compound  symmetry  functional  result
Ge9Si5  R3m  GFN1-xTB (tight binding)  conventional cell volume (hexagonal axes, 42 atoms) 986.2 Å³; volume per atom 23.48 Å³
Au2Ba6I3Tl  C2/m  r2SCAN+rVV10  conventional cell volume 1009 Å³; number of atoms in the cell 24
NaAuSe  P4/nmm  MACE-MPA-0 (machine-learned potential)  conventional cell volume 136.0 Å³; number of atoms in the cell 6
AgBaBr3  C2/m  PET-OMat-S (machine-learned potential)  conventional cell volume (Z = 4) 709.2 Å³
CoCuW6  Pm-3  WC  conventional cell volume (Z = 1) 117.7 Å³
Ba2Sb3  P21/c  r2SCAN+rVV10  conventional cell volume (40 atoms) 1496 Å³
N8Nb7Ta  Pmm2  PBEsol  conventional cell volume 166.9 Å³; number of formula units Z 1
LuPd2Si2  I4/mmm  PBEsol  conventional cell volume (Z = 2) 162.5 Å³; volume per atom 16.25 Å³
SrNi2As2  I4/mmm  PBE  conventional cell volume 183.7 Å³; number of atoms in the cell 10
BaGe3S4  Cmmm  PBEsol  conventional cell volume 357.5 Å³; number of atoms in the cell 16
LiAg2AlF6  Fm-3m  vdW-DF-C09  conventional cell volume (40 atoms) 442.8 Å³; volume per atom 11.07 Å³
NiPb3Zr5  P63/mcm  r²SCAN  conventional cell volume (18 atoms) 391.7 Å³
PbC2O4  C2/c  rev-vdW-DF2  conventional cell volume (28 atoms) 373.3 Å³
HfMoN  P4/nmm  SG4  conventional cell volume (Z = 2) 77.13 Å³
GeSi2Te5  P-1  r2SCAN+rVV10  conventional cell volume (Z = 2) 541.0 Å³
BiSb3Se2Te4  Cm  SevenNet-l3i5+D3(BJ) (machine-learned potential)  conventional cell volume (Z = 2) 602.8 Å³
VRu3O8  Immm  PET-OMat-S (machine-learned potential)  conventional cell volume (Z = 2) 255.6 Å³
NSnTi2  P63/mmc  PET-OMat-S (machine-learned potential)  conventional cell volume (8 atoms) 116.4 Å³; volume per atom 14.55 Å³
γ-InSe  -  PBE+D3(BJ)  conventional cell volume (hexagonal axes) 351.9 Å³; number of formula units Z 6; volume per atom 29.32 Å³
beta′-AlNi2Ti  -  r²SCAN  conventional cell volume 199.9 Å³; number of atoms in the cell 16; volume per atom 12.49 Å³
CaZnF4  I41/a  HSEsol  conventional cell volume (24 atoms) 298.1 Å³; volume per atom 12.42 Å³
Cd2Cu4SeSi2Te7  P1  PET-MAD-S 1.6 (machine-learned potential)  conventional cell volume 442.3 Å³; number of atoms in the cell 16
GePt2Si  Fm-3m  PBEsol  conventional cell volume 237.0 Å³; number of atoms in the cell 16
Au6BaIn4  P-6  r²SCAN  conventional cell volume 246.7 Å³; number of formula units Z 1
SeZn  R3m  MS2  conventional cell volume (hexagonal axes, Z = 9) 405.5 Å³; volume per atom 22.53 Å³
Zr4O2N3  P-3m1  r²SCAN  conventional cell volume (Z = 1) 116.5 Å³; volume per atom 12.94 Å³
Br3FH2Y2  P3m1  PET-MAD-S 1.6+D3(BJ) (machine-learned potential)  conventional cell volume 153.2 Å³; number of formula units Z 1; volume per atom 19.15 Å³
C3NNb2Ti2  R-3m  r²SCAN  conventional cell volume (hexagonal axes) 253.4 Å³; number of atoms in the cell 24; volume per atom 10.56 Å³
GeO2Sc2Si  P-4m2  r²SCAN  conventional cell volume 91.74 Å³; number of formula units Z 1; volume per atom 15.29 Å³
B2O6SnZr  R-3  r²SCAN  conventional cell volume (hexagonal axes, 30 atoms) 364.8 Å³; volume per atom 12.16 Å³
C3HfNbTa  I4mm  PET-OMat-S (machine-learned potential)  conventional cell volume (Z = 2) 140.2 Å³
Co2LaNaO5  P212121  r2SCAN+U  conventional cell volume 455.4 Å³; number of formula units Z 4